Computed values

Compound & Space group & Functional & Result \\
\hline
NpCm$_2$O$_6$ & P-3m1, No. 164 & r2SCAN+U & unit cell volume 120.0 Å³; number of atoms in the cell 9 \\
rhombohedral Bi & R-3m & optB86b-vdW & unit-cell volume (hexagonal axes) 212.6 Å³; number of atoms in the cell 6 \\